First-principles data

Rb2CsBAs2 (C2/c) by r²SCAN+rVV10 → formation energy per atom -0.52 eV/atom
PuInCaCl6 (P-31c) by r²SCAN+rVV10 → formation energy per atom -2.22 eV/atom
Na3La9O27B8 (P-62m) by DFT (r2SCAN) → formation energy per atom -3.22 eV/atom
V1.5Nb1.5B2 (P4/mbm), random-alloy phase by DFT (r2SCAN) → formation energy per atom -0.68 eV/atom
TaW3 (Pm-3n) by revTPSS → formation energy per atom 0.13 eV/atom
Ru2MnNb (P4/mmm) by AM05 (remark: doubtful: it includes the strain energy of another functional's geometry) → formation energy per atom -0.10 eV/atom
V6O13 (C2/m) by vdW-DF3-opt2 → formation energy per atom -2.53 eV/atom; vs experimental value: formation enthalpy -4455 kJ/mol
AlIrS (Pmn2_1) by MACE-MPA-0 (machine-learned potential) → formation energy per atom -0.46 eV/atom
Pd2CuZn (P4/mmm) by DFT (r2SCAN) → formation energy per atom -0.41 eV/atom
TiSiCSn (R3m) by DFT (r2SCAN) → formation energy per atom 0.54 eV/atom
Si3GeS4 (C2) by rev-vdW-DF2 → formation energy per atom -0.43 eV/atom
Cr5B3 (I4/mcm) by BLYP → formation energy per atom -0.31 eV/atom; vs experimental value: formation enthalpy -248.9 kJ/mol (tetragonal, 298 K)